Q: What does r2SCAN+SOC give for SrFeF$_{6}$ (No. 2)?
A: The μ₀M_spin is 0.46 T.